CsRbCa2As2 (space group P4mm, #99)
functional: PET-OMat-S (machine-learned potential)
volume of the conventional unit cell: 221.7 Å³
number of formula units Z: 1
volume per atom: 36.95 Å³

VRh (space group Cmmm, #65)
functional: HISS
unit cell volume (Z = 4): 104.9 Å³
volume per atom: 13.11 Å³

ZrSi3C2Ge2 (space group P3m1, #156)
functional: PBEsol
volume of the conventional unit cell (8 atoms): 117.7 Å³

Ba2AuAs (space group R-3m, #166)
functional: AM05
cell volume (hexagonal axes, 12 atoms): 443.1 Å³

Ti2Cr3 (space group I4/mmm, #139)
functional: r2SCAN
conventional cell volume (Z = 2): 132.7 Å³

zinc-blende GaSb (space group F-43m)
functional: PBE
unit cell volume: 243.5 Å³
number of atoms in the cell: 8
volume per atom: 30.44 Å³

Y3SbTe2 (space group P-3m1, #164)
functional: PBEsol
unit-cell volume (Z = 1): 169.9 Å³

rutile CoF2
functional: r2SCAN
unit-cell volume: 69.30 Å³
number of atoms in the cell: 6

Sc2Ni4Zn3 (space group Cmce, #64)
functional: r2SCAN
unit cell volume: 503.3 Å³
number of formula units Z: 4

Rb4HCl3 (space group Cmmm)
functional: PBEsol
unit cell volume: 533.2 Å³
number of formula units Z: 2

HoAl4 (space group Imma, #74)
functional: PBE
cell volume V: 378.0 Å³
number of formula units Z: 4

Tl5AuCl8 (space group I-4)
functional: r2SCAN+rVV10
conventional cell volume: 806.4 Å³
number of formula units Z: 2

PdTl5Pb2 (space group I4/m, #87)
functional: r2SCAN
volume of the conventional unit cell: 909.4 Å³
number of formula units Z: 4

Ba3Ge5 (space group Cmcm, #63)
functional: r2SCAN
conventional cell volume (32 atoms): 934.7 Å³

LaYAl2O6 (space group Fm-3m, #225)
functional: PBEsol
unit cell volume: 414.0 Å³
number of formula units Z: 4

InGaSc2O6 (space group R3, #146)
functional: MACE-MPA-0 (machine-learned potential)
cell volume (hexagonal axes, 30 atoms): 353.2 Å³

CdMgTe2 (space group P4/mmm)
functional: WC
unit cell volume (4 atoms): 107.7 Å³
volume per atom: 26.94 Å³

K2PdS3 (space group C2/m)
functional: PBEsol
unit cell volume (24 atoms): 549.1 Å³

CaAu4Ag2 (space group I4/mmm, #139)
functional: r2SCAN
unit-cell volume: 273.9 Å³
number of atoms in the cell: 14

CoAm2O4 (space group P-1)
functional: r2SCAN+U
volume of the unit cell (14 atoms): 183.5 Å³

GeSc2Te4 (space group I-4m2, #119)
functional: PET-MAD-S 1.6 (machine-learned potential)
unit cell volume (Z = 2): 413.4 Å³
volume per atom: 29.53 Å³

MgAg3In3 (space group R-3m, #166)
functional: r2SCAN
conventional cell volume (hexagonal axes): 883.7 Å³
number of formula units Z: 6

TiIr3O8 (space group P2, #3)
functional: PBEsol
cell volume (12 atoms): 124.4 Å³

alpha-cristobalite SiO2 (space group P4_12_12, #92)
functional: SevenNet-l3i5 (machine-learned potential)
volume of the unit cell: 184.9 Å³
number of atoms in the cell: 12